{"formula": "triclinic Bi7O12Y", "sg": "P1", "xc": "r²SCAN", "unit cell volume (20 atoms) [Å³]": 343.8, "volume per atom [Å³]": 17.19}
{"formula": "tetragonal Cd2Te3Zn", "sg": "I-4m2", "xc": "Stillinger-Weber (force field)", "conventional cell volume (12 atoms) [Å³]": 383.9, "volume per atom [Å³]": 31.99}
{"formula": "triclinic CuO6Sc3", "sg": "P-1", "xc": "r²SCAN", "unit cell volume [Å³]": 108.0, "number of atoms in the cell": 10}
{"formula": "tetragonal Ga2Zr3", "sg": "P4/mbm", "xc": "MACE-MPA-0 (machine-learned potential)", "conventional cell volume [Å³]": 201.8, "number of atoms in the cell": 10, "volume per atom [Å³]": 20.18}